DFT results

## Cs2TlI3 in Immm
r2SCAN+rVV10 results
hole effective mass along the b axis: 0.59 m_e
effective mass of holes in the a direction: 8.1 m_e

## scandium palladium platinum antimonide Sc₂PdPtSb₂ in #6
r²SCAN results
m_h* (7° from c): 0.35 m_e
hole effective mass at 7° from the normal to the bc plane: 0.36 m_e
hole effective mass along the b axis: 0.37 m_e

## Tl₂TeS₃ in #62
r2SCAN+rVV10 results
effective mass of holes in the a direction: 0.52 m_e
hole effective mass along the b axis: 0.58 m_e
hole eff. mass (c direction): 2.3 m_e

## TlBr₂F in #12
r2SCAN+rVV10 results
effective hole mass 9° away from the [101] direction: 1.5 m_e
effective hole mass 6° away from the [10−1] direction: 3.6 m_e
hole effective mass along the b axis: 4.1 m_e